First-principles data

1. C$_{26}$H$_{32}$N$_6$NiO$_8$ (P$\bar{1}$): r2SCAN+rVV10 effective density of valence states at 300 K 1.1e+20 per cm³, distance to the next valence band of its spin 0.32 eV, distance to the valence top of the other spin 0.31 eV
2. O12 Pm6 Tc1 (R$\bar{3}$): r²SCAN effective density of valence states at 300 K 1.1e+21 per cm³, distance to the next valence band of its spin 0.94 eV, distance to the valence top of the other spin 1.02 eV